Formula	Space group	Functional	Unsigned quadrupole coupling constant (QCC) of Al [MHz]	Highest NQR transition frequency for Al [MHz]	V_zz(O) [×10²¹ V/m²]	η_Q(O)	Unsigned quadrupole coupling constant (QCC) of O [MHz]	Highest NQR transition frequency for O [MHz]
orthorhombic Al1 N1 O1 Zn1	Pca2₁, #29	r²SCAN	13.7	4.07	-5.15	0.15	3.19	0.953